tetragonal Mg2TiAl (P4/mmm)
functional: HSE06
minimum optical phonon frequency ω_min at the Γ point (imaginary modes negative): 224.3 cm-1

tetragonal Pt4AuCu (P4/mmm)
functional: PET-OMat-S (machine-learned potential)
minimum optical phonon frequency ω_min at the Γ point (imaginary modes negative): 43.89 cm-1

tetragonal Zr2Pt2GaSb (I-42d), +2.4% uniaxial strain along [110], other dimensions held
functional: PBEsol
minimum optical phonon frequency ω_min at the Γ point (imaginary modes negative): 93.55 cm-1

stannite Cu2ZnSiTe4
functional: PBEsol
minimum optical phonon frequency ω_min at the Γ point (imaginary modes negative): 52.22 cm-1

orthorhombic Ga2Al2As3Bi (Cmm2)
functional: LDA
minimum optical phonon frequency ω_min at the Γ point (imaginary modes negative): 54.57 cm-1

tetragonal ruthenium tetroxide (I-42m), at 3 GPa
functional: r2SCAN+D3(BJ)
minimum optical phonon frequency ω_min at the Γ point (imaginary modes negative): 144.6 cm-1

rhombohedral Sc4Ir3 (R-3m)
functional: SevenNet-l3i5 (machine-learned potential)
minimum optical phonon frequency ω_min at the Γ point (imaginary modes negative): 44.22 cm-1

Cs3RbCl4 (Cmmm)
functional: r²SCAN
minimum optical phonon frequency ω_min at the Γ point (imaginary modes negative): 29.87 cm-1
average high-frequency dielectric constant: 2.306
isotropically averaged refractive index n(λ → ∞): 1.518

montroydite (HgO) (Pnma)
functional: PET-OMAD-S+D3(BJ) (machine-learned potential)
minimum optical phonon frequency ω_min at the Γ point (imaginary modes negative): 39.79 cm-1

orthorhombic LaTaN2O (Pmc21)
functional: MACE-MPA-0 (machine-learned potential)
minimum optical phonon frequency ω_min at the Γ point (imaginary modes negative): 71.50 cm-1

orthorhombic MgZr3N (Pmmm)
functional: HISS
minimum optical phonon frequency ω_min at the Γ point (imaginary modes negative): 153.9 cm-1

orthorhombic ordered YSc0.5Al0.5N2 (Pmmm)
functional: HSE06
minimum optical phonon frequency ω_min at the Γ point (imaginary modes negative): -302.0 cm-1

monoclinic PtNb2S4Se2 (C2/m)
functional: rVV10
minimum optical phonon frequency ω_min at the Γ point (imaginary modes negative): 61.38 cm-1

orthorhombic WTiNb2C4 (Pmm2)
functional: SevenNet-0 (machine-learned potential)
minimum optical phonon frequency ω_min at the Γ point (imaginary modes negative): 79.14 cm-1

trigonal Pt3SSe2Te3 (P3m1), +3% uniaxial strain along [1-100]
functional: rVV10
minimum optical phonon frequency ω_min at the Γ point (imaginary modes negative): 26.51 cm-1

trigonal Ag2PtF6 (P-3m1), on the lattice of K2PtF6
functional: PBEsol
minimum optical phonon frequency ω_min at the Γ point (imaginary modes negative): -116.2 cm-1
average high-frequency dielectric constant: 3.218
isotropically averaged refractive index n(λ → ∞): 1.794
refractive index difference ne − no: -0.151

NiAu8 (I4/mmm)
functional: PBEsol
minimum optical phonon frequency ω_min at the Γ point (imaginary modes negative): 62.56 cm-1

zircon-type lutetium orthovanadate (I41/amd)
functional: PBEsol
minimum optical phonon frequency ω_min at the Γ point (imaginary modes negative): 93.15 cm-1

MoPt2 (Immm), -0.8% biaxial strain in the (100) plane
functional: MEAM (force field)
minimum optical phonon frequency ω_min at the Γ point (imaginary modes negative): 88.60 cm-1

orthorhombic AgMg3Zn2 (Amm2)
functional: r²SCAN
minimum optical phonon frequency ω_min at the Γ point (imaginary modes negative): 79.70 cm-1

cubic Sr2VWO6 (Fm-3m)
functional: PBEsol
remark: not the ground state
minimum optical phonon frequency ω_min at the Γ point (imaginary modes negative): 74.47 cm-1

tetragonal carbon tetrachloride (I-42m)
functional: SevenNet-l3i5+D3(BJ) (machine-learned potential)
minimum optical phonon frequency ω_min at the Γ point (imaginary modes negative): 45.28 cm-1

tetragonal Y4FeRuNi2 (I4/mmm), -2.25% biaxial strain in the (110) plane, other dimensions held
functional: PET-OMat-S (machine-learned potential)
minimum optical phonon frequency ω_min at the Γ point (imaginary modes negative): 85.80 cm-1

trigonal KNaAsH (P3m1)
functional: PET-OMat-S (machine-learned potential)
minimum optical phonon frequency ω_min at the Γ point (imaginary modes negative): 55.41 cm-1

orthorhombic MgCdZn4Te6 (Pmm2)
functional: r²SCAN
minimum optical phonon frequency ω_min at the Γ point (imaginary modes negative): 30.18 cm-1
κl,avg (300 K): 7.128 W m-1 K-1
average lattice thermal conductivity of the isotopically pure crystal at room temperature: 7.339 W m-1 K-1

tetragonal CaScSb (P4/nmm)
functional: HSE06
minimum optical phonon frequency ω_min at the Γ point (imaginary modes negative): 84.36 cm-1

C11b Ti2Pd, -4.5% biaxial strain in the (100) plane, other dimensions held
functional: PBEsol
minimum optical phonon frequency ω_min at the Γ point (imaginary modes negative): 186.6 cm-1

Ba4SiGeS4Se4 (Pm), -1.5% uniaxial strain along [010]
functional: PBEsol
minimum optical phonon frequency ω_min at the Γ point (imaginary modes negative): 47.74 cm-1
average high-frequency dielectric constant: 5.679
isotropically averaged refractive index n(λ → ∞): 2.383

SrMgS2O8 (P-3m1)
functional: HSE06
minimum optical phonon frequency ω_min at the Γ point (imaginary modes negative): -46.36 cm-1

hexagonal Hf4SnPN2 (P-6m2)
functional: PBEsol
minimum optical phonon frequency ω_min at the Γ point (imaginary modes negative): 71.44 cm-1
ρph(300 K) in the ab plane: 13.25 micro-ohm cm
phonon-limited electrical resistivity ρc at room temperature: 41.60 micro-ohm cm
electron-phonon coupling constant λ: 0.315
mean free path le of conduction electrons at room temperature: 9.915 nm

trigonal ordered Sc0.5In0.25Al0.25N (P3m1)
functional: r²SCAN
minimum optical phonon frequency ω_min at the Γ point (imaginary modes negative): 86.49 cm-1
average high-frequency dielectric constant: 5.847
isotropically averaged refractive index n(λ → ∞): 2.418
refractive index difference ne − no: 0.052

rhombohedral GeSi6C (R3m), at 10 GPa
functional: PBEsol
minimum optical phonon frequency ω_min at the Γ point (imaginary modes negative): 66.01 cm-1